First-principles data

formula; space group; theory; result
ZrCu4S4; I-42m; r2SCAN; conventional cell volume (18 atoms) 330.3 Å³
Th3Y4O12; P-1; r2SCAN; "volume of the conventional unit cell 287.9 Å³; number of atoms in the cell 19; volume per atom 15.15 Å³"
NbTaC2; Imma; SevenNet-0 (machine-learned potential); "cell volume 363.0 Å³; number of formula units Z 8"
InZnAu2Sr; I-4m2; r2SCAN; "volume of the conventional unit cell 230.9 Å³; number of atoms in the cell 10; volume per atom 23.09 Å³"
CrNaCsCl6; P312; r²SCAN+rVV10; "unit-cell volume 284.4 Å³; number of atoms in the cell 9"
AuFeK2I6; P21/c; r²SCAN+rVV10; "unit cell volume 727.6 Å³; number of atoms in the cell 20; volume per atom 36.38 Å³"
In2SeS; P3m1; PBE+D3(BJ); "unit-cell volume 221.6 Å³; number of formula units Z 2"
Ga2In2STe3; Pm; r²SCAN+D3(BJ); "unit-cell volume 247.6 Å³; number of formula units Z 1"
Pb3Na; Pm-3m; r2SCAN; "cell volume (4 atoms) 117.2 Å³; volume per atom 29.31 Å³"
Fe2TaB; Cmcm; r2SCAN; unit cell volume (16 atoms) 177.7 Å³
AlB2N2Sb; Cm; PBEsol; "volume of the unit cell 177.4 Å³; number of atoms in the cell 12; volume per atom 14.78 Å³"
sinhalite (AlMgBO4); -; r²SCAN+rVV10; "volume of the unit cell (Z = 4) 240.5 Å³; volume per atom 8.590 Å³"